Calculated properties

formula & symmetry & theory & result \\
\hline
tetragonal RaFeCl$_{4}$ & I4$_{1}$22 & r²SCAN+U+rVV10 & nearest neighbours (Fe–Cl) 2.31 Å; nearest neighbours (Ra–Cl) 3.19 Å \\
trigonal La$_{2}$Cu$_{7}$Al$_{12}$ & P-3 & r²SCAN & nearest neighbours (Cu–Al) 2.46 Å; nearest neighbours (La–Cu) 3.16 Å \\
hexagonal Ba$_{2}$NiAuAs$_{2}$ & P-6m2 & r²SCAN+rVV10 & nearest neighbours (Au–As) 2.51 Å; nearest neighbours (Ni–As) 2.51 Å; nearest neighbours (Ba–Ni) 3.36 Å \\
monoclinic Rb$_{3}$BiNp$_{2}$Se$_{6}$ & C2/m & r²SCAN+rVV10 & nearest neighbours (Np–Se) 2.95 Å; nearest neighbours (Bi–Se) 2.97 Å; nearest neighbours (Rb–Se) 3.42 Å \\